Computed values

r²SCAN run on intermetallic MnPt₃ in Cmmm, orthorhombic finished: principal component of the electric field gradient at the manganese site = 2.71 ×10²¹ V/m², EFG asymmetry (Mn) = 0.18, absolute value of eQV_zz/h at the manganese nucleus = 21.6 MHz, highest Mn NQR frequency = 6.44 MHz
r²SCAN run on Sc5MgGa3 in P63/mcm finished: principal component of the electric field gradient at the magnesium site = -0.66 ×10²¹ V/m², EFG asymmetry (Mg) = 0.14, absolute value of eQV_zz/h at the magnesium nucleus = 3.20 MHz, highest Mg NQR frequency = 0.956 MHz, principal component of the electric field gradient at the gallium site = -3.76 ×10²¹ V/m², EFG asymmetry (Ga) = 0.29
r²SCAN run on intermetallic Ca₄ScIn₅ in P4/mmm, tetragonal finished: C11 = 56.2 GPa, C12 = 35.7 GPa, C13 = 36.4 GPa, C33 = 54.5 GPa, C44 = 42.8 GPa, C66 = 43.0 GPa
r²SCAN+rVV10 run on BaZrO₃(100) (Pm-3m) with a Ti₄O₅(001) (I4/m) overlayer (remark: this method failed a lab check: work of separation) finished: ideal work of separation (W_sep) = 2.71 J m⁻²
r²SCAN+rVV10 run on rubidium tin antimonide (Rb₃SnSb₃) in Cm, monoclinic finished: solar-weighted absorptance of an optically thick sample = 68 %, VLT (10 nm film) = 43 %, energy width ΔE of the hyperbolic window = 0.00 eV, avg. Im ε_inter for λ from 800 to 2500 nm = 1.5
r²SCAN run on V₂P₅O₁₆(011) in P2/c, monoclinic, terminated by O over O (out of PO), O, P (out of PO) and PO finished: γ_surf = 0.95 J m⁻²
HSE run on intermetallic HfZr₂Co₃(10-10) in P-3m1, trigonal, d_slab = 11.5 Å (remark: doubtful) finished: WF = 3.55 eV
r²SCAN+rVV10 run on ordered Mg₀.₅Hg₀.₅SnP₂ in I-4, tetragonal finished: barycentre of the filled part of the P 3p band referenced to the valence band edge Ev = -2.51 eV
r²SCAN+rVV10 run on La4RuSe2S in P2/m (remark: metallic, and in good metals electrons carry most of the heat) finished: K/G = 2.05, longitudinal wave velocity = 4.22 km/s, transverse elastic wave velocity vt = 2.29 km/s, average sound velocity = 2.56 km/s, Debye characteristic temperature = 252 K, κ_min = 0.54 W/m·K
GGA-PBEsol run on CsPbO₆I in P312, trigonal, constrained to the CsGeO₆I lattice finished: minimum optical phonon frequency ω_min at the Γ point (imaginary modes negative) = 31.86 cm⁻¹
r²SCAN run on calcium niobium iridium germanide (Ca₂NbIr₄Ge₃) in P-4m2, tetragonal finished: volume-normalized absorption cross section of a small nanosphere in water (400–700 nm) = 13 μm²/μm³, volume-normalized absorption cross section of a small nanosphere in water (700–1350 nm) = 4.8 μm²/μm³
r²SCAN run on Hf2Ir2Co2InPb in P-4m2 finished: crystallographic density Dx = 14.20 g/cm³, mean nearest-neighbor separation = 2.761 Å, a = 4.627 Å, lattice constant c = 6.452 Å, average distance from the Pb site to its 14 nearest neighbors = 3.044 Å
r²SCAN with HSE06 band edges run on PbFCl-type NdSF finished: p-type pinning energy E_pin(p) − E_VBM = 0.00 eV, EC − EF at the n-type dopability limit = -1.51 eV
PET-OMat-S (machine-learned potential) run on GeSi₁₁ in P-4m2, tetragonal (remark: without LO-TO splitting) finished: ω_max(Γ) = 502 cm⁻¹
r²SCAN run on strontium sulfide (SrS₃) in P-42₁m, tetragonal finished: εs = 13.2
r²SCAN run on ReBe2 in P63/mmc finished: ε2^inter(0.5 eV) = 63, ε2^inter(0.75 eV) = 41, ε2^inter(1 eV) = 37, ε2^inter(1.25 eV) = 31, ε2^inter(1.5 eV) = 32, ε2^inter(2 eV) = 25